Computed values

- AlB2N2Sb (Cm): r2SCAN+rVV10 unit cell volume 189.9 Å³, number of formula units Z 2, volume per atom 15.83 Å³